Simulation summary

## Zn$_{2}$GaBiO$_{6}$ (R3)
r2SCAN meta-GGA results
cell volume (hexagonal axes, 30 atoms): 330.9 Å³